Formula, Symmetry, System, Theory, Remark, Result
InAlN2, P-3m1, -, PBEsol, -, hole effective mass mh* harmonically averaged over directions 0.938 m_e
RuCu3Al8, C222, +2.4% biaxial strain in the (010) plane, r2SCAN, -, largest Cu–ligand distance in the first coordination shell 2.648 Å; lattice strain perpendicular to the (010) planes -2.578 %
Ca2RhIrO6, "C2/m, no. 12", -, r2SCAN, -, EFG Vzz (Ca) 0.83 ×10²¹ V/m²; EFG asymmetry parameter η at the Ca site 0.25; magnitude of the Ca quadrupole coupling constant 0.823 MHz; highest NQR transition frequency for Ca 0.175 MHz; EFG Vzz (Rh) -4.47 ×10²¹ V/m²; EFG asymmetry parameter η at the Rh site 0.43
Zr3Pd3Sb4, "I-43d, no. 220", -, r2SCAN+SOC, -, valence-band spin splitting 1 meV; magnitude of the conduction-band spin splitting 0.00 meV
Cd5Se2Te3, Imm2, "(100) surface, 9.0 Å film", r2SCAN+D4, -, VBM depth below vacuum 5.70 eV
YZrGa4, "I-4m2, no. 119", -, r2SCAN, -, formation energy -0.64 eV per atom
Pb2TbUS6, R3, -, r2SCAN+rVV10, -, "size of the spin moment μS per uranium atom with spin-orbit interaction, neglecting 4f moments 1.13 μB"
Ba5BiP2, "I4/mcm, no. 140", -, r2SCAN+rVV10, -, ⟨V_Bader⟩(Ba) 32.1 Å³; ⟨V_Bader⟩(Bi) 63.5 Å³; ⟨V_Bader⟩(P) 38.8 Å³
a-SmYO3 on a GaN substrate, -, -, r2SCAN with hybrid band edges, a learned potential made the glass; this method failed a lab check: barrier for electrons; 4f levels left out, CBO (SmYO3 relative to GaN) 1.116 eV
Li3NbO4, "C2/m, no. 12", -, r2SCAN, -, calculated Eg^dir 2.911 eV
C18H20CuN6O10, "P-1, no. 2", -, r2SCAN+rVV10, -, EFG Vzz (Cu) -8.37 ×10²¹ V/m²; EFG asymmetry parameter η at the Cu site 0.39; magnitude of the Cu quadrupole coupling constant 44.5 MHz; highest NQR transition frequency for Cu 22.8 MHz
C7H11NNiO8, "P-1, no. 2", -, r2SCAN+U+rVV10, -, N 2p orbital occupancy per atom 3.6; barycentre of the filled part of the N 2p band referenced to the valence band edge Ev -4.72 eV; H 1s orbital occupancy per atom 0.5; barycentre of the filled part of the H 1s band referenced to the valence band edge Ev -6.73 eV; Ni 3d orbital occupancy per atom 8.2; barycentre of the filled part of the Ni 3d band referenced to the valence band edge Ev -2.18 eV
C36 TiCr2, "P6_3/mmc, no. 194", -, r2SCAN, -, formation energy 0.09 eV per atom
HfZr2NbN, P4/mmm, -, r2SCAN, -, magnitude of the Zr quadrupole coupling constant 47.5 MHz; highest NQR transition frequency for Zr 14.3 MHz; EFG Vzz (Nb) 1.98 ×10²¹ V/m²; EFG asymmetry parameter η at the Nb site 0.00; magnitude of the Nb quadrupole coupling constant 15.4 MHz; highest NQR transition frequency for Nb 2.56 MHz
crystalline VWN2 on amorphous Al2O3 with 2 O/nm² between them, -, -, r2SCAN, a learned potential made the glass; this method failed its lab check, gate electrode EWF 4.347 eV
Er4Sb3, "I-43d, no. 220", -, r2SCAN+rVV10, -, unscreened Drude plasma frequency ħω_p 2.39 eV; energy of the lowest plasmon mode 15.75 eV; opaque-surface solar absorptance α_sol 53 %; fraction of daylight transmitted by a 10-nm-thick film 43 %; average imaginary part of the interband relative permittivity (800–2500 nm) 23